formula & symmetry & method & remark & result \\
\hline
NiFeO$_2$F & P$\bar{1}$ & r2SCAN+rVV10 & - & total magnetic moment per formula unit 3.0 μB \\
Ho$_4$OsCu$_3$ & Cm & r²SCAN & 4f moments left out & total spin moment 0.00 μB/formula unit \\
RbNaMn$_2$O$_4$ & Pmmn & r2SCAN+U+rVV10 & - & net magnetic moment 0.00 μB per formula unit \\
Lu$_2$PbC & P6$_3$/mmc & r2SCAN+rVV10 & - & magnetic moment per formula unit 0.00 μB \\
Ni$_2$PtCu & Cmmm & r²SCAN & - & total magnetic moment 1.4 μB per formula unit \\
Sr2Ru3RhSi4 & C222 & r²SCAN & - & magnetic moment 0.00 μB per formula unit \\
Tl$_2$YAgTe$_3$ & P2$_1$/m & r2SCAN+rVV10 & - & total spin moment 0.00 μB/formula unit \\
Na2Sn2O3 & P1 & r²SCAN & - & total magnetic moment per formula unit 0.00 μB \\
CaGa$_2$O$_2$Se$_2$ & P$\bar{3}$m1 & r2SCAN+rVV10 & - & total magnetic moment per formula unit 0.00 μB \\
HfMoN$_2$F$_2$ & P$\bar{4}$m2 & TPSS & another spin order may be lower & net moment 2.00 μB/formula unit \\
ZrTiZn$_4$ & F$\bar{4}$3m & r²SCAN & - & total magnetic moment 2.60 μB/formula unit \\
Ti$_3$Bi & Cmcm & r²SCAN & - & total spin moment 0.00 μB per formula unit \\
RbGeIO$_6$ & P312 & HSE06 & - & total magnetic moment 0.00 μB per formula unit \\
Rb$_2$PoI$_6$ & Fm$\bar{3}$m & r2SCAN+rVV10 & - & magnetic moment 0.00 μB/formula unit \\
HoIr & Pm$\bar{3}$m & PBE+D3 & 4f moments left out & net magnetic moment 0.00 μB per formula unit \\
Mn$_2$CuGe & P4/mmm & LDA & other calculations of this phase find no net moment & magnetic moment 4.63 μB/formula unit \\
HFeSe$_2$ & Cmcm & PBEsol & another spin order may be lower & magnetic moment 0.60 μB per formula unit \\
BiSnTe$_3$ & P$\bar{3}$1m & r2SCAN+rVV10 & - & magnetic moment 0.00 μB/formula unit \\
D019 WCo$_3$ & P6$_3$/mmc & r²SCAN & - & total spin moment per formula unit 0.00 μB \\
Li$_4$MnO$_3$ & P6$_3$/mmc & r2SCAN+U & - & total magnetic moment per formula unit 0.00 μB \\
ellisite (Tl$_3$AsS$_3$) & - & r²SCAN & - & net magnetic moment 0.00 μB per formula unit \\
Al$_2$TiO$_4$ & Fd$\bar{3}$m & r2SCAN+U & the magnetic order is undecided & total magnetic moment 2.00 μB per formula unit \\
NaMnAsO$_4$ & I$\bar{4}$ & r2SCAN+SOC & another spin order may be lower & net moment per formula unit 5.00 μB \\
Mo5O14Cl2 & P21 & r2SCAN+rVV10 & - & total spin moment 0.00 μB/formula unit \\
Rh$_3$Ge$_4$ & Pnma & r²SCAN & - & net moment per formula unit 0.00 μB \\
Ag2PdF7 & C2/c & r²SCAN & - & net moment per formula unit 1.0 μB \\
AuNdO2 & R-3m & rMS-RPBEl & another spin order may be lower & total magnetic moment 2.96 μB per formula unit \\
K$_3$NaCrCl$_6$ & R$\bar{3}$m & r²SCAN & another spin order may be lower & magnetic moment 4.00 μB per formula unit \\
YMgCu$_4$ & F$\bar{4}$3m & r²SCAN & - & total magnetic moment per formula unit 0.00 μB \\
Na$_{20}$Ag$_4$PbGe$_7$Se$_{28}$ & P1 & HSEsol & - & net magnetic moment 0.00 μB per formula unit \\
FeClO2 & P2/c & r2SCAN+U & - & total magnetic moment 0.00 μB per formula unit \\
VSi15N32 & R-3 & r²SCAN & the magnetic order is undecided & total magnetic moment 1.00 μB per formula unit \\